First-principles data

GdIn3 (space group Pm-3m, cubic) / r2SCAN+D4 / a-axis lattice constant 4.613 Å; vs lab value: a = 4.606 Å (powder, 297 K, X-ray diffraction)
Fe6PtRh (space group P4/mmm, tetragonal) / r²SCAN / magnetic moment 2.39 μB/atom